With r²SCAN, we obtain for ordered MgSe₀.₇₅S₀.₂₅ [Pm3̄m] (T/K = 300) a phonon frequency below which 50% of the heat is carried for a grain size of 100 nm of 71 cm-1 and a phonon frequency below which 90% of the heat is carried for a grain size of 100 nm of 219 cm-1.
Calculations on Sr6ZrO8 [Fm-3m] (at 600 K) with r²SCAN yield a phonon frequency below which 50% of the heat is carried for a grain size of 100 nm of 70 cm-1 and a phonon frequency below which 90% of the heat is carried for a grain size of 100 nm of 212 cm-1.
Calculations on Li₂C₂N₈·2H₂O [P1̄] (T/K = 300) with r²SCAN+rVV10 yield a phonon frequency below which 50% of the heat is carried for a grain size of 100 nm of 75 cm-1 and a phonon frequency below which 90% of the heat is carried for a grain size of 100 nm of 164 cm-1.
With r²SCAN, we obtain for MgZrRhAl [F4̄3m] (T/K = 600) a phonon frequency below which 50% of the heat is carried for a grain size of 100 nm of 84 cm-1 and a phonon frequency below which 90% of the heat is carried for a grain size of 100 nm of 196 cm-1.
With r²SCAN, we obtain for Ba₂CuO₂Se [P4/mmm] (T/K = 600) a phonon frequency below which 50% of the heat is carried for a grain size of 100 nm of 77 cm-1 and a phonon frequency below which 90% of the heat is carried for a grain size of 100 nm of 248 cm-1.
With r²SCAN+rVV10, we obtain for CsDyCdTe3 [Cmcm] (at 300 K) a phonon frequency below which 50% of the heat is carried for a grain size of 100 nm of 34 cm-1 and a phonon frequency below which 90% of the heat is carried for a grain size of 100 nm of 86 cm-1.
With r²SCAN, we obtain for tetragonal dimagnesium cobalt pentahydride (T/K = 300) a phonon frequency below which 50% of the heat is carried for a grain size of 100 nm of 130 cm-1 and a phonon frequency below which 90% of the heat is carried for a grain size of 100 nm of 218 cm-1.
Calculations on zinc germanium dinitride [I4̄2d] (T/K = 600) with r²SCAN yield a phonon frequency below which 50% of the heat is carried for a grain size of 100 nm of 108 cm-1 and a phonon frequency below which 90% of the heat is carried for a grain size of 100 nm of 229 cm-1.
With r²SCAN, we obtain for SrCdOS [P6₃mc] (T/K = 300) a phonon frequency below which 50% of the heat is carried for a grain size of 100 nm of 72 cm-1 and a phonon frequency below which 90% of the heat is carried for a grain size of 100 nm of 177 cm-1.
Calculations on Fe2VAl [Fm-3m] (at 300 K) with r²SCAN yield a phonon frequency below which 50% of the heat is carried for a grain size of 100 nm of 217 cm-1 and a phonon frequency below which 90% of the heat is carried for a grain size of 100 nm of 309 cm-1.
Calculations on Cu₂CdSiS₄ [I4̄2m] (T/K = 300) with r²SCAN yield a phonon frequency below which 50% of the heat is carried for a grain size of 100 nm of 43 cm-1 and a phonon frequency below which 90% of the heat is carried for a grain size of 100 nm of 82 cm-1.
Calculations on AgBi₂RuO₈ [Cmmm] (T/K = 300) with r²SCAN yield a phonon frequency below which 50% of the heat is carried for a grain size of 100 nm of 74 cm-1 and a phonon frequency below which 90% of the heat is carried for a grain size of 100 nm of 179 cm-1.
Calculations on alpha-MnMoO4-type chromium(III) vanadate [C2/m] (T/K = 300) with r²SCAN+U yield a phonon frequency below which 50% of the heat is carried for a grain size of 100 nm of 94 cm-1 and a phonon frequency below which 90% of the heat is carried for a grain size of 100 nm of 288 cm-1.
With r²SCAN+rVV10, we obtain for CaLa₂Te₄ [I4̄2d] (T/K = 600) a phonon frequency below which 50% of the heat is carried for a grain size of 100 nm of 40 cm-1 and a phonon frequency below which 90% of the heat is carried for a grain size of 100 nm of 110 cm-1.
Calculations on Sr₂PdHfO₆ [P2₁/c] (T/K = 300) with r²SCAN yield a phonon frequency below which 50% of the heat is carried for a grain size of 100 nm of 82 cm-1 and a phonon frequency below which 90% of the heat is carried for a grain size of 100 nm of 333 cm-1.
With r²SCAN+U, we obtain for Sr₃CuFe₂O₈ [Pmm2] (T/K = 300) a phonon frequency below which 50% of the heat is carried for a grain size of 100 nm of 199 cm-1 and a phonon frequency below which 90% of the heat is carried for a grain size of 100 nm of 430 cm-1.
Calculations on Mn₂FeWO₆ [P1] (T/K = 300) with r²SCAN+U yield a phonon frequency below which 50% of the heat is carried for a grain size of 100 nm of 64 cm-1 and a phonon frequency below which 90% of the heat is carried for a grain size of 100 nm of 203 cm-1.
Calculations on Ag₂BeSnSe₄ [I4̄2m] (T/K = 300) with r²SCAN+rVV10 yield a phonon frequency below which 50% of the heat is carried for a grain size of 100 nm of 47 cm-1 and a phonon frequency below which 90% of the heat is carried for a grain size of 100 nm of 86 cm-1.
With r²SCAN, we obtain for Zn₂GaPN₄ [I4̄] (T/K = 600) a phonon frequency below which 50% of the heat is carried for a grain size of 100 nm of 102 cm-1 and a phonon frequency below which 90% of the heat is carried for a grain size of 100 nm of 179 cm-1.
Calculations on Hf₅Si₄ [P4₁2₁2] (T/K = 600) with r²SCAN yield a phonon frequency below which 50% of the heat is carried for a grain size of 100 nm of 60 cm-1 and a phonon frequency below which 90% of the heat is carried for a grain size of 100 nm of 85 cm-1.
With r²SCAN, we obtain for KCuGaF₆ [P2₁/c] (T/K = 300) a phonon frequency below which 50% of the heat is carried for a grain size of 100 nm of 56 cm-1 and a phonon frequency below which 90% of the heat is carried for a grain size of 100 nm of 440 cm-1.
With r²SCAN, we obtain for post-perovskite magnesium metagermanate [Cmcm] (T/K = 300) a phonon frequency below which 50% of the heat is carried for a grain size of 100 nm of 161 cm-1 and a phonon frequency below which 90% of the heat is carried for a grain size of 100 nm of 440 cm-1.
With r²SCAN, we obtain for Zn₂MnSe₃ [Cc] (T/K = 300) a phonon frequency below which 50% of the heat is carried for a grain size of 100 nm of 55 cm-1 and a phonon frequency below which 90% of the heat is carried for a grain size of 100 nm of 119 cm-1.
With r²SCAN+U, we obtain for ferrous dithionate [P1̄] (T/K = 300) a phonon frequency below which 50% of the heat is carried for a grain size of 100 nm of 51 cm-1 and a phonon frequency below which 90% of the heat is carried for a grain size of 100 nm of 150 cm-1.
Calculations on Ho₃Cu₃Sb₄ [I4̄3d] (T/K = 300) with r²SCAN yield a phonon frequency below which 50% of the heat is carried for a grain size of 100 nm of 47 cm-1 and a phonon frequency below which 90% of the heat is carried for a grain size of 100 nm of 123 cm-1.
Calculations on Y₂TeO₆ [P2₁2₁2₁] (T/K = 300) with r²SCAN yield a phonon frequency below which 50% of the heat is carried for a grain size of 100 nm of 68 cm-1 and a phonon frequency below which 90% of the heat is carried for a grain size of 100 nm of 159 cm-1.
Calculations on Ba2Ge [Pnma] (at 600 K) with r²SCAN yield a phonon frequency below which 50% of the heat is carried for a grain size of 100 nm of 29 cm-1 and a phonon frequency below which 90% of the heat is carried for a grain size of 100 nm of 87 cm-1.
With r²SCAN, we obtain for CuTaS₃ [Pnma] (T/K = 300) a phonon frequency below which 50% of the heat is carried for a grain size of 100 nm of 54 cm-1 and a phonon frequency below which 90% of the heat is carried for a grain size of 100 nm of 126 cm-1.
With r²SCAN+rVV10, we obtain for Mg₂SiSe₄ [I4̄2m] (T/K = 300) a phonon frequency below which 50% of the heat is carried for a grain size of 100 nm of 48 cm-1 and a phonon frequency below which 90% of the heat is carried for a grain size of 100 nm of 134 cm-1.
With r²SCAN+U, we obtain for Ba₂MnTiO₆ [R3̄m] (T/K = 300) a phonon frequency below which 50% of the heat is carried for a grain size of 100 nm of 74 cm-1 and a phonon frequency below which 90% of the heat is carried for a grain size of 100 nm of 313 cm-1.
Calculations on Al₅C₃N [P6₃/mmc] (T/K = 600) with r²SCAN yield a phonon frequency below which 50% of the heat is carried for a grain size of 100 nm of 216 cm-1 and a phonon frequency below which 90% of the heat is carried for a grain size of 100 nm of 460 cm-1.
With r²SCAN+U, we obtain for CoMn(PO₄)₂ [P2₁/m] (T/K = 300) a phonon frequency below which 50% of the heat is carried for a grain size of 100 nm of 85 cm-1 and a phonon frequency below which 90% of the heat is carried for a grain size of 100 nm of 205 cm-1.